formula & space group & functional & remark & result \\
\hline
MgLaNi2Ga2 & P-3m1 & PBEsol & - & unit cell volume 105.4 Å³; number of atoms in the cell 6 \\
Hf4Zr3SbO16 & P1 & r2SCAN & - & unit cell volume 1110 Å³; number of formula units Z 4; volume per atom 11.56 Å³ \\
BaHfN2 & P4/nmm & HSE06 & - & unit cell volume (Z = 2) 143.0 Å³ \\
Ge2KPt2 & #139 & r2SCAN & - & unit cell volume (Z = 2) 225.0 Å³; volume per atom 22.50 Å³ \\
GaGeSe & #164 & r²SCAN+D4 & - & unit cell volume 144.8 Å³; number of atoms in the cell 6; volume per atom 24.13 Å³ \\
MoS4W & #187 & PBE+D3(BJ) & - & unit cell volume 104.0 Å³; number of atoms in the cell 6 \\
Be2N3Nb & #9 & r2SCAN & - & unit cell volume (24 atoms) 231.1 Å³ \\
Ca2O4Sn & #55 & rigid-ion Morse (force field) & - & unit cell volume (14 atoms) 184.3 Å³ \\
Bi2O7Ru2 pyrochlore & - & PBEsol & - & unit cell volume (Z = 8) 1076 Å³; volume per atom 12.23 Å³ \\
FHMgNiO2 & #156 & r²SCAN+U & - & unit cell volume 231.6 Å³; number of formula units Z 4 \\
CoPtSi2 & #26 & MACE-MPA-0 (machine-learned potential) & - & unit cell volume 107.5 Å³; number of formula units Z 2; volume per atom 13.44 Å³ \\
NaYMgF6 & P3 & r2SCAN & - & unit cell volume (Z = 1) 100.4 Å³ \\
CGeSiSn & #160 & PBE & - & unit cell volume (hexagonal axes) 228.7 Å³; number of atoms in the cell 12 \\
Sc4Ru3Co & Fmmm & r2SCAN & - & unit cell volume (32 atoms) 513.4 Å³ \\
HfScSi2 & #38 & r2SCAN & - & unit cell volume (Z = 2) 139.0 Å³ \\
CdSe2Te2Zn3 & #8 & PBEsol & - & unit cell volume 424.3 Å³; number of formula units Z 2 \\
Li3P3Sc2 & #166 & r2SCAN & - & unit cell volume (hexagonal axes, Z = 3) 374.4 Å³ \\
Cu2CdSiSTe3 & Cm & PBEsol & - & unit cell volume (Z = 2) 397.8 Å³ \\
AlNiP & P4/nmm & PBEsol & - & unit cell volume (6 atoms) 77.81 Å³; volume per atom 12.97 Å³ \\
ScTiFe4 & P-3m1 & PBE & - & unit cell volume (12 atoms) 160.9 Å³ \\
Co7Fe9 & #221 & PBEsol & - & unit cell volume (Z = 1) 175.8 Å³ \\
AuCrO2 & R-3m & PET-OMat-S (machine-learned potential) & - & unit cell volume (hexagonal axes, Z = 3) 151.3 Å³; volume per atom 12.61 Å³ \\
AgCd4Li3Rh4Sn4 & #215 & r²SCAN+rVV10 & - & unit cell volume (Z = 1) 268.0 Å³ \\
Mo2As3 & P-6m2 & r2SCAN & - & unit cell volume 89.09 Å³; number of formula units Z 1 \\
ClF4NSn4 & #8 & LDA & - & unit cell volume (20 atoms) 375.0 Å³ \\
Al2CoPt3 & #51 & PBE & - & unit cell volume 339.4 Å³; number of formula units Z 4; volume per atom 14.14 Å³ \\
Rb2PuF6 & P-3m1 & r2SCAN & - & unit cell volume (Z = 1) 165.1 Å³ \\
CoHf2Ni3Si4 & #8 & PET-OMAD-S (machine-learned potential) & - & unit cell volume (20 atoms) 263.8 Å³ \\
MnPtTe2 & #51 & r2SCAN & doubtful: it relaxed to a cell whose proportions differ from the given one's by over 8% & unit cell volume (8 atoms) 182.5 Å³ \\
Al2O5Si & #44 & r2SCAN & - & unit cell volume 147.8 Å³; number of formula units Z 2 \\
GaNa2Po4Tl & #82 & HSE06+D3 & - & unit cell volume 571.0 Å³; number of formula units Z 2 \\
F4MoO & #79 & r²SCAN+D4 & - & unit cell volume (Z = 2) 164.4 Å³; volume per atom 13.70 Å³ \\